Simulation summary

According to r2SCAN, RbCaBi (No. 62) has an E_f of -0.86 eV per atom.
According to r2SCAN, V7O3 (No. 12) has an E_f of -1.29 eV per atom.